First-principles data

Task: estimate the HSE06 hybrid DFT result for B3AsSe2 (R3m).
Answer: calculated least direct gap 2.95 eV

Task: estimate the r2SCAN meta-GGA result for tetragonal CaMg2MnSe4 (I4/mmm, No. 139).
Answer: calculated least direct gap 2.31 eV

Q: What does HSE06 hybrid DFT give for monoclinic Ag2S3SnTeZn (Cm, No. 8)?
A: The calculated least direct gap is 0.91 eV, the calculated band gap with spin-orbit coupling is 0.89 eV and the calculated least direct gap with spin-orbit coupling is 0.89 eV.

Task: estimate the r2SCAN+rVV10 result for monoclinic BiFO6P2 (P2_1, No. 4).
Answer: calculated least direct gap 5.41 eV

Q: What does HSE06 hybrid DFT give for TlTm(SO4)2 (C2/m) (remark: 4f levels left out)?
A: The calculated least direct gap is 6.89 eV.

Task: estimate the HSE06 hybrid DFT result for orthorhombic CdC2H3PO3·H2O (Pmn2_1, No. 31).
Answer: calculated least direct gap 5.49 eV and calculated band gap with spin-orbit coupling 5.47 eV

Q: What does HSE06 hybrid DFT give for monoclinic CuO12P3Th2 (C2/c, No. 15)?
A: The calculated least direct gap is 4.89 eV, the calculated band gap with spin-orbit coupling is 4.89 eV and the calculated least direct gap with spin-orbit coupling is 4.89 eV.

Q: What does HSE06 hybrid DFT give for monoclinic Cs3F6Y (P2_1/c, No. 14)?
A: The calculated least direct gap is 8.35 eV and the calculated band gap with spin-orbit coupling is 8.30 eV.

Task: estimate the GW (G0W0 from r2SCAN) result for cubic antiperovskite Ca3NP.
Answer: calculated least direct gap 2.07 eV, quasiparticle weight at valence top 0.74 and quasiparticle weight at conduction bottom 0.78

Task: estimate the HSE06 hybrid DFT result for cubic BMgO3Rb (P2_13, No. 198).
Answer: calculated least direct gap 6.34 eV

Task: estimate the r2SCAN meta-GGA result for monoclinic LaN2O4SrTaZr (P2_1, No. 4).
Answer: calculated least direct gap 2.58 eV and calculated band gap with spin-orbit coupling 2.39 eV

Task: estimate the HSE06 hybrid DFT result for orthorhombic La2O5Ti.
Answer: calculated least direct gap 5.33 eV, calculated band gap with spin-orbit coupling 5.19 eV, density 5.47 g/cm³ and energy above competing phases -38 meV/atom
Experiment gives it a density of 5500 kg/m³.

Task: estimate the r2SCANh result for B1 CdO.
Answer: calculated least direct gap 2.22 eV, density 8.25 g/cm³ and energy above competing phases -345 meV/atom
Experiment gives CdO (Fm-3m) a smallest direct gap of 2.3 eV (rock salt) and a density of 8.15 g/cm³ (rock-salt).

Task: estimate the HSE06 hybrid DFT result for Fr2NaAlP2 (Ibam).
Answer: calculated least direct gap 2.14 eV, calculated band gap with spin-orbit coupling 1.91 eV and calculated least direct gap with spin-orbit coupling 2.08 eV

Task: estimate the HSE06 hybrid DFT result for Ba2In4AsP3 (P3m1).
Answer: calculated least direct gap 0.62 eV

Task: estimate the HSE06 hybrid DFT result for CrSO4·3H2O (Cc).
Answer: calculated least direct gap 4.49 eV

Q: What does HSE06 hybrid DFT give for monoclinic CLaO (C2/m, No. 12)?
A: The calculated least direct gap is 4.42 eV and the calculated band gap with spin-orbit coupling is 4.43 eV.

Q: What does r2SCAN+rVV10 give for triclinic Ga3P4 (P1, No. 1)?
A: The calculated least direct gap is 0.94 eV.

Task: estimate the HSE06 hybrid DFT result for hexagonal Cs3F9Fe2 (P6_3/mmc, No. 194).
Answer: calculated least direct gap 5.31 eV

Q: What does HSE06 hybrid DFT give for Ca2MgIrO6 (P21/c)?
A: The calculated least direct gap is 1.63 eV.

Q: What does optB86b-vdW give for Cs2W3O9(TeO3) (P63)?
A: The calculated least direct gap is 2.81 eV.

Task: estimate the HSE06 hybrid DFT result for Sr2LuRhO6 (P21/c).
Answer: calculated least direct gap 1.20 eV

Q: What does HSE06 hybrid DFT give for SrLaTiN3 (C2/c)?
A: The calculated least direct gap is 2.83 eV.

Task: estimate the r2SCAN meta-GGA result for trigonal Ag6KNbO12Sc3Sm (P312, No. 149) (remark: 4f levels left out).
Answer: calculated least direct gap 2.07 eV